Computed values

| crystal | symmetry | method | result |
|---|---|---|---|
| PuIr2Si2 | P4/nmm | DFT-r2SCAN | worst-axis resistivity scaling figure of merit ρ0 × λ 36.7 ×10⁻¹⁶ Ω m² |
| magnesium manganese titanium sulfide Mg2Mn3TiS8 | C2/m, No. 12 | DFT-r2SCAN | worst-axis resistivity scaling figure of merit ρ0 × λ 112 ×10⁻¹⁶ Ω m²; spin polarization P of the electric current -4 % |